Calculated properties

r2SCAN with HSE06 band edges predicts that the V_F defect in Ba2Mg3F10 (space group No. 12) (site 4i at 0.26 0 0.72) has a PL FWHM (300 K, hole capture, initial charge 0) of 0.77 eV.
r2SCAN with HSE06 band edges gives the V_Ca defect in tilasite (CaMg(AsO4)F) a free-to-bound emission linewidth at 300 K (electron capture in charge state -1) of 0.80 eV.
r2SCAN with HSE06 band edges predicts that the Zn_Sr defect in SrZn2As2 (space group No. 164) (remark: further charges may be stable) has a PL FWHM (300 K, hole capture, initial charge -2) of 0.23 eV.
HSE predicts that the V_Sn defect in kesterite Cu2ZnSnSe4 (remark: further charges may be stable) has a PL FWHM (300 K, hole capture, initial charge 0) of 0.28 eV.
r2SCAN with HSE06 band edges predicts that O vacancy in HfZr3O8 (space group P1) (site 1a at 0.34 0.36 0.4) (remark: further charges may be stable) has a PL FWHM (300 K, hole capture, initial charge +1) of 0.60 eV.
r2SCAN with HSE06 band edges predicts that the W_Ta defect in beta-TaON has a PL FWHM (300 K, hole capture, initial charge 0) of 0.45 eV.
r2SCAN+rVV10 with HSE06 band edges predicts that Sb vacancy in AlSb (space group F-43m) (remark: further charges may be stable) has a free-to-bound emission linewidth at 300 K (electron capture in charge state 0) of 0.34 eV.
r2SCAN with HSE06 band edges predicts that vanadium substituting for gallium in Bi3Ga5O12 (space group No. 230) (site 24d at 0.38 0 0.25) (remark: further charges may be stable) has a PL FWHM (300 K, hole capture, initial charge +1) of 0.70 eV.
r2SCAN with HSE06 band edges gives interstitial N in cubic Hf3N4 (space group I-43d) a free-to-bound emission linewidth at 300 K (electron capture in charge state 0) of 0.53 eV.
DD-RSH-CAM gives S vacancy in 3R-MoS2 (space group R3m) (site 3a at 0 0 0.42) a PL FWHM (300 K, hole capture, initial charge -1) of 0.18 eV.
r2SCAN with HSE06 band edges predicts that the V_In defect in SrLaInO4 (space group No. 29) (remark: further charges may be stable) has a free-to-bound emission linewidth at 300 K (electron capture in charge state -2) of 0.66 eV.
r2SCAN with HSE06 band edges gives Be on B's site in Cd2B2O5 (space group P-1) (site 2i at 0.32 0.87 0.18) a free-to-bound emission linewidth at 300 K (electron capture in charge state 0) of 0.69 eV.
r2SCAN+rVV10 with HSE06 band edges predicts that Sb on Se's site in CsSnSe3 (space group P-1) (site 2i at 0.19 0.62 0.61) has a PL FWHM (300 K, hole capture, initial charge -1) of 0.31 eV.
r2SCAN with HSE06 band edges predicts that Si on N's site in CaSiN2 (space group Pbca) (site 8c at 0.15 0.72 0.04) (remark: further charges may be stable) has a PL FWHM (300 K, hole capture, initial charge -1) of 0.55 eV.
r2SCAN with HSE06 band edges gives Nb on Cu's site in CuNbO3 (space group C2/m) (site 4g at 0 0.15 0) (remark: further charges may be stable) a PL FWHM (300 K, hole capture, initial charge +2) of 0.39 eV.
r2SCAN with HSE06 band edges gives the F_O defect in alpha-Zn2V2O7 (space group No. 15) (site 8f at 0.22 0.42 0.11) a PL FWHM (300 K, hole capture, initial charge 0) of 0.62 eV.